DFT results

| crystal | space group | system | functional | remark | net magnetization [μB/atom] |
|---|---|---|---|---|---|
| Sr2Mn2OTe2F2 | I4/mmm | -0.5% uniaxial strain along [110] | r2SCAN meta-GGA | - | 0.00 |
| Zn2MnTaO6 | P1 | - | r2SCAN+U | - | 0.00 |
| Sr3Ca5Mn8O21 | #1 | - | r2SCAN+U | - | 0.81 |
| PbFCl-type EuIF | - | - | r2SCAN+rVV10 | - | 2.33 |
| BeMnTe2 | I-42d | on the lattice of BeZnTe2 | HSE06 hybrid DFT | - | 1.25 |
| NiC2N2SeS | #8 | - | LDA+U | - | 0.29 |
| Co4Sc3Cr2V3O16 | P21 | - | r2SCAN meta-GGA | - | 0.00 |
| Lu8Y7FeO16(O2)8 | #8 | - | PBE0 | the magnetic order is undecided | 0.10 |
| CsK2PuF6 | R3 | - | r2SCAN+U | - | 0.50 |
| ScCu2Zn4 | #139 | - | r2SCAN meta-GGA | - | 0.00 |
| Rb2PuBr6 | #128 | - | r2SCAN+rVV10 | - | 0.44 |
| FrNpSe2 | #194 | - | r2SCAN+rVV10 | - | 0.00 |